First-principles data

According to HSE06 with spin-orbit coupling where it matters, at 300 K, WMoN₄ in P6̄m2 has a density-of-states mass of the holes in HSE06 of 0.40 mₑ.